DFT results

| Compound | Symmetry | Method | Result |
|---|---|---|---|
| N2OTi6 | P-31m | r2SCAN, harmonic, at constant volume | C_V(298 K) from r2SCAN harmonic phonons 178.2 J/(mol K) |
| F11Mn6O | Amm2 | r2SCAN+U | E above hull 33 meV/atom; Fermi-level density of states 0.13 per eV per atom; γ_band 5.8 mJ/(mol K²); D_calc 4.01 g/cm^3 |
| barium copper bismuth antimonide Ba2Cu4BiSb3 | P-4m2 | r²SCAN | E above hull 17 meV/atom; E_coh 3.47 eV per atom; Fermi-level density of states 0.32 per eV per atom; γ_band 7.5 mJ/(mol K²); D_calc 7.60 g/cm^3; E_form (SOC) -0.509 eV per atom |
| lanthanum palladium boride La3Pd13B2 | P6/mmm | r²SCAN | E above hull 0.0 meV/atom; E_coh 4.96 eV per atom; Fermi-level density of states 0.31 per eV per atom; γ_band 13.0 mJ/(mol K²); D_calc 9.75 g/cm^3 |
| chromium manganese ruthenium antimonide CrMnRuSb | F-43m | r²SCAN | E above hull 84 meV/atom; E_coh 3.99 eV per atom; Fermi-level density of states 0.68 per eV per atom; γ_band 6.44 mJ/(mol K²); D_calc 8.94 g/cm^3; E_form (SOC) -0.097 eV per atom |
| intermetallic HfAgIn2 | P4/mmm | r²SCAN | E above hull 61 meV/atom; E_coh 3.64 eV per atom; Fermi-level density of states 0.45 per eV per atom; γ_band 4.24 mJ/(mol K²); D_calc 10.4 g/cm^3; E_form (SOC) -0.131 eV per atom |
| C2Ge2TiZr3 | P3m1 | PBEsol+DMFT | Sommerfeld coefficient γ 7.568 mJ/(mol K²) |
| MgRhPtAl | F-43m | PBEsol+DMFT | Sommerfeld coefficient γ 5.208 mJ/(mol K²) |
| intermetallic Pd5InBi | P4/mmm | r²SCAN | E above hull 14 meV/atom; E_coh 3.99 eV per atom; Fermi-level density of states 0.20 per eV per atom; γ_band 3.22 mJ/(mol K²); D_calc 11.33 g/cm^3; E_form (SOC) -0.370 eV per atom |
| intermetallic YbAu2In4 | P2_1/m | r²SCAN | E above hull 8 meV/atom; E_coh 3.13 eV per atom; Fermi-level density of states 0.39 per eV per atom; γ_band 6.51 mJ/(mol K²); D_calc 10.64 g/cm^3; E_form (SOC) -0.501 eV per atom |
| intermetallic Cr2IrPt | Pmm2 | r²SCAN | E above hull 63 meV/atom; E_coh 5.24 eV per atom; Fermi-level density of states 0.69 per eV per atom; γ_band 6.48 mJ/(mol K²); D_calc 14.6 g/cm^3; E_form (SOC) -0.295 eV per atom |
| intermetallic Rh4Zn3Sn | R-3m | r²SCAN | E above hull 0.0 meV/atom; E_coh 4.20 eV per atom; Fermi-level density of states 0.30 per eV per atom; γ_band 5.68 mJ/(mol K²); D_calc 10.69 g/cm^3; E_form (SOC) -0.521 eV per atom |
| m = 4 monophosphate tungsten bronze O8PW2 | - | r2SCAN+U | E above hull 0.0 meV/atom; Fermi-level density of states 0.07 per eV per atom; γ_band 1.6 mJ/(mol K²); D_calc 5.73 g/cm^3; DOS at E_F with SOC 0.07 per eV per atom |
| indium gallium aluminum nitride InGaAl3N5 | Imm2 | GGA-PBEsol | minimum optical phonon frequency ω_min at the Γ point (imaginary modes negative) 106.0 cm-1; direction-averaged optical dielectric constant 5.552; average linear CTE at 300 K 3.162 ×10⁻⁶ K⁻¹; macroscopic Grüneisen parameter at 300 K 0.724; C_p(300 K) 168.2 J/(mol K); S_298.15 147.2 J/(mol K) |
| Mg3WRh4 | I4/mmm | r²SCAN | E above hull 9 meV/atom; E_coh 4.83 eV per atom; Fermi-level density of states 0.22 per eV per atom; γ_band 4.24 mJ/(mol K²); D_calc 9.43 g/cm^3; E_form (SOC) -0.464 eV per atom |
| zinc beryllium telluride Zn3BeTe4 | P-43m | r2SCAN+rVV10 | entropy of lattice vibrations at 50 K 44.8 J/(mol K); entropy of lattice vibrations at 100 K 116.8 J/(mol K); entropy of lattice vibrations at 200 K 224.0 J/(mol K); entropy of lattice vibrations at 298 K 296.0 J/(mol K); entropy of lattice vibrations at 600 K 430.4 J/(mol K); entropy of lattice vibrations at 1000 K 531.2 J/(mol K) |